First-principles data

Task: estimate the r²SCAN+rVV10 result for HfZr2S6 in C2/m.
Answer: shear modulus 26.1 GPa, Young's modulus 63.7 GPa, ν 0.22, theoretical density 4.50 g/cm³, hydrostatic bulk modulus 29.2 GPa and universal elastic anisotropy index 5.4

Task: estimate the r²SCAN+rVV10 result for BaAg2SnSb2 in P-3m1.
Answer: absorptive part of the interband relative permittivity at 0.5 eV 16, absorptive part of the interband relative permittivity at 0.75 eV 20, absorptive part of the interband relative permittivity at 1 eV 21, absorptive part of the interband relative permittivity at 1.25 eV 30, absorptive part of the interband relative permittivity at 1.5 eV 43 and absorptive part of the interband relative permittivity at 2 eV 30